DFT results

HSE06 hybrid DFT predicts that ThPuH5 in P4/mmm has a theoretical E_gap of 0.00 eV. r2SCAN with HSE06 band edges predicts that a vacant O site in Ba2GeO4 (dibarium germanate) in P2_1/c, monoclinic (4e (0.15, 0.18, 0.14)) (remark: further charges may be stable) has a no-phonon line energy for electron trapping by the defect in charge state +2 of 2.93 eV, a relaxation energy E_rel (electron capture, initial charge +2) of 2.32 eV, a mean phonon energy ħω for electron capture at q = +2 of 16 meV, a lower bound on the electron–phonon coupling strength (Huang–Rhys S) for electron capture at defect charge +2 of 140.9 and a classical electron capture barrier for charge state +2 of 0.04 eV. HSE06 hybrid DFT predicts that CaB2C6 in Fmm2, orthorhombic has a high-frequency relative permittivity of 8.87, a refractive index n of 2.98, a birefringence magnitude of 1.675, a below-bandgap Fresnel reflectance of 0.247 and an α_el of 17.7 Å³ per formula unit. r2SCAN meta-GGA gives RuO3 (ruthenium(VI) oxide) in P6_322, hexagonal a phonon cutoff energy of 99 meV. r2SCAN meta-GGA gives Fe substituting for Ir (next to 6 Ir, 2 Ru and 5 Si) in RuIr3Si2 in Pmc21 (1 in 12) a cell parameter a of 3.958 Å, a b lattice parameter of 7.567 Å, a lattice constant c of 5.320 Å, an average distance from the impurity site to the 13 nearest atoms of 2.707 Å and a ΔV/V (per-atom volumes) of -0.378 %. r2SCAN meta-GGA gives ScNi2Rh in P4/mmm, tetragonal a magnetization of 0.25 T and a spin polarization P at the Fermi energy of -35 %. r2SCAN+rVV10 gives a film of YZn(111) on SrS(100) (remark: this method failed a lab check: work of separation) a work of separation (WoS) of 1.03 J m⁻². r2SCAN meta-GGA predicts that Hf3Rh4Ge2Si2 in Immm, orthorhombic has a C11 of 281 GPa, a C12 of 152 GPa, a C13 of 141 GPa, a C22 of 328 GPa, a C23 of 118 GPa and a C33 of 348 GPa. r2SCAN meta-GGA predicts that BaCaSn in Pnma, orthorhombic has a mean on-site interatomic force constant (IFC) for Ba of 41 N/m, a mean on-site interatomic force constant (IFC) for Ca of 55 N/m and a mean on-site interatomic force constant (IFC) for Sn of 58 N/m. r2SCAN meta-GGA predicts that TiPd in P4/mmm has a minimum Ti–Pd interatomic distance of 2.78 Å. r2SCAN+D3(BJ) gives a neutral vacant S site (site 5 of 9) in Hf3Zr2S9Se in P3m1, trigonal (calculated in a cell of 45 atoms) an average outward relaxation of the first-neighbor shell around the defect of 0.343 Å and a largest atomic shift in the host crystal of 0.358 Å. DFT (PBEsol) gives Ti2Mo in I4/mmm, tetragonal a lowest Γ-point phonon frequency excluding acoustic modes (imaginary reported as negative) of 143.5 cm^-1.